DFT results

Within r²SCAN, hexagonal Bi1 P2 Sc3 (P63/mmc) (remark: metallic, and in good metals electrons carry most of the heat) is found to have a K/μ of 1.93, a v_l of 5.30 km s⁻¹, a shear wave velocity of 2.94 km s⁻¹, an average acoustic velocity of 3.27 km s⁻¹, a θ_D of 352 K and a κ_L,min of 0.81 W/(m·K).

Within r²SCAN, rhombohedral Ca2 La1 Ni1 Pt8 (R-3m) (remark: metallic, and in good metals electrons carry most of the heat) is found to have a K/μ of 2.36, a v_l of 4.19 km s⁻¹, a shear wave velocity of 2.18 km s⁻¹, an average acoustic velocity of 2.44 km s⁻¹, a θ_D of 277 K and a κ_L,min of 0.69 W/(m·K).

rhombohedral Ga2 Sc2 Zn15 (R-3m) was studied in r²SCAN (remark: metallic, and in good metals electrons carry most of the heat), where its K/μ equals 1.60, its v_l equals 4.98 km s⁻¹, its shear wave velocity equals 2.91 km s⁻¹, its average acoustic velocity equals 3.23 km s⁻¹, its θ_D equals 388 K and its κ_L,min equals 0.98 W/(m·K).

Within r²SCAN, orthorhombic Al5 Ba1 Cu1 Ni1 (Imm2) (remark: metallic, and in good metals electrons carry most of the heat) is found to have a K/μ of 1.27, a v_l of 5.91 km s⁻¹, a shear wave velocity of 3.67 km s⁻¹, an average acoustic velocity of 4.04 km s⁻¹, a θ_D of 455 K and a κ_L,min of 1.1 W/(m·K).

orthorhombic H2 Na1 Pd3 (Cmmm) was studied in r²SCAN (remark: metallic, and in good metals electrons carry most of the heat), where its K/μ equals 3.24, its v_l equals 4.38 km s⁻¹, its shear wave velocity equals 2.04 km s⁻¹, its average acoustic velocity equals 2.30 km s⁻¹, its θ_D equals 305 K and its κ_L,min equals 0.93 W/(m·K).

Within r2SCAN+U, monoclinic O4 V1 Zr1 (P2/c) is found to have a K/μ of 2.36, a v_l of 8.19 km s⁻¹, a shear wave velocity of 4.26 km s⁻¹, an average acoustic velocity of 4.77 km s⁻¹, a θ_D of 650 K and a κ_L,min of 2.0 W/(m·K).

cubic Bi4 Ca12 N3 Se1 (Im-3m) was studied in r2SCAN+rVV10 (remark: metallic, and in good metals electrons carry most of the heat), where its K/μ equals 1.33, its v_l equals 4.68 km s⁻¹, its shear wave velocity equals 2.87 km s⁻¹, its average acoustic velocity equals 3.17 km s⁻¹, its θ_D equals 322 K and its κ_L,min equals 0.68 W/(m·K).

tetragonal Fe1 Si2 Ti1 Y2 (P-4m2) was studied in r²SCAN (remark: metallic, and in good metals electrons carry most of the heat), where its K/μ equals 1.67, its v_l equals 5.86 km s⁻¹, its shear wave velocity equals 3.38 km s⁻¹, its average acoustic velocity equals 3.75 km s⁻¹, its θ_D equals 416 K and its κ_L,min equals 0.97 W/(m·K).